Computed values

Calculations on Ag$_{3}$Y$_{3}$Cd$_{5}$Mg [Imm2] with HSE06 yield a unit cell volume of 527.9 Å³ and a number of formula units Z of 2.
With LAK, we obtain for AlYIn$_{2}$N$_{4}$ [Cm] a unit cell volume (16 atoms) of 243.6 Å³.
Calculations on Pd$_{9}$VTa$_{2}$ [P-3m1] with SevenNet-0 (machine-learned potential) yield a unit cell volume (Z = 1) of 184.8 Å³ and a volume per atom of 15.40 Å³.
Calculations on Ba2HfNbN4 [P4mm] with r²SCAN yield a cell volume V (Z = 1) of 139.8 Å³ and a volume per atom of 17.47 Å³.
With r²SCAN, we obtain for L12-ordered Fe$_{3}$Pt a unit-cell volume of 52.60 Å³ and a number of formula units Z of 1.
With r²SCAN, we obtain for V4MoC4 [P21/c] a cell volume V (36 atoms) of 362.5 Å³.
Calculations on ZrY$_{2}$CaO$_{6}$ [R3] with GAM yield a volume of the unit cell (hexagonal axes, 30 atoms) of 435.1 Å³.
Calculations on ZrSi$_{2}$O$_{6}$ [C2] with PBEsol yield a unit cell volume (Z = 2) of 281.4 Å³ and a volume per atom of 15.63 Å³.
Calculations on CuLaPbS$_{3}$ [Pnma] with r2SCAN+rVV10 yield a unit cell volume (24 atoms) of 525.8 Å³ and a volume per atom of 21.91 Å³.
With r²SCAN, we obtain for FeCoF$_{7}$ [Imma] a cell volume (36 atoms) of 488.2 Å³.
With r²SCAN, we obtain for ZnV$_{4}$GeN$_{2}$ [P-6m2] a unit cell volume of 94.24 Å³ and a number of atoms in the cell of 8.
With MACE-MPA-0 (machine-learned potential), we obtain for InBiSe2 [C2/c] a conventional cell volume (16 atoms) of 470.3 Å³ and a volume per atom of 29.39 Å³.
Calculations on SnSi$_{5}$N$_{8}$ [F-43m] with GFN1-xTB (tight binding) yield a unit-cell volume of 528.5 Å³ and a number of formula units Z of 4.
Calculations on Mo [Im-3m] with CHGNet 0.3.0 (machine-learned potential) yield a unit cell volume of 31.82 Å³ and a number of atoms in the cell of 2.
Calculations on Cu2RhGa [F-43m] with r²SCAN yield a conventional cell volume (Z = 4) of 202.7 Å³.
Calculations on GeSi7 [Pmm2] with LDA yield a unit cell volume of 158.5 Å³, a number of atoms in the cell of 8 and a volume per atom of 19.82 Å³.
Calculations on BaAl2HfO6 [Imm2] with MACE-MPA-0+D3(BJ) (machine-learned potential) yield a unit cell volume (Z = 2) of 221.4 Å³.
With r²SCAN, we obtain for ZnAu$_{2}$MgCa [F222] a unit cell volume (Z = 4) of 417.2 Å³ and a volume per atom of 20.86 Å³.
Calculations on Ti$_{3}$HfCN$_{2}$ [P1] with r²SCAN yield a cell volume (Z = 2) of 163.5 Å³ and a volume per atom of 11.68 Å³.
With PBEsol, we obtain for Au5Cu4Ge [P4/mmm] a unit cell volume of 148.7 Å³ and a number of atoms in the cell of 10.
Calculations on ZrIr2 [I41/amd] with PET-OMat-S (machine-learned potential) yield a unit-cell volume of 395.0 Å³ and a number of atoms in the cell of 24.
With PBEsol, we obtain for NbW2Al6 [C222] a volume of the conventional unit cell (Z = 2) of 280.3 Å³.
With r²SCAN, we obtain for Pt$_{5}$IrRh$_{4}$ [P-1] a unit-cell volume of 145.4 Å³ and a number of atoms in the cell of 10.
Calculations on ZnMg$_{2}$K$_{2}$O$_{4}$ [C2/c] with r²SCAN yield a unit-cell volume (36 atoms) of 526.3 Å³.